NbI3 (niobium iodide) (space group C2/m) by r2SCAN+rVV10 -> unit cell volume (16 atoms) 581.6 Å³
HfGeSi4N8 (space group P1) by GGA-PBEsol -> unit cell volume 148.6 Å³, number of atoms in the cell 14, volume per atom 10.61 Å³
NaMoO3F (space group P21/m) by HSE -> unit cell volume 164.5 Å³, number of atoms in the cell 12
SrAgIn2Ge (strontium silver indium germanide) (space group I4mm) by GGA-PBEsol -> unit cell volume (10 atoms) 241.6 Å³, volume per atom 24.16 Å³
TlPb4CuTe5 (thallium lead copper telluride) (space group I-4) by r²SCAN -> unit cell volume 732.6 Å³, number of formula units Z 2, volume per atom 33.30 Å³
post-perovskite NaNiF3 by r2SCAN+U -> unit cell volume 220.4 Å³, number of atoms in the cell 20
TiVN (titanium vanadium nitride) (space group P21/c) by r²SCAN -> unit cell volume (12 atoms) 134.0 Å³
Gd2Ge2O7 (space group Fd-3m) by r²SCAN -> unit cell volume 1001 Å³, number of atoms in the cell 88
C11H12AgBrN2 (space group P-1) by r2SCAN+rVV10 -> unit cell volume 542.2 Å³, number of atoms in the cell 54
Tl3AsSe3 (space group R3m) by revPBE (remark: it relaxed far from the starting structure) -> unit cell volume (hexagonal axes, Z = 3) 772.2 Å³
Cs2PbO2 (cesium lead oxide) (space group P-1) by PET-OMAD-S (machine-learned potential) -> unit cell volume 557.9 Å³, number of formula units Z 4
CdHgSSe (space group P3m1) by r2SCAN+rVV10 -> unit cell volume 323.8 Å³, number of atoms in the cell 12, volume per atom 26.98 Å³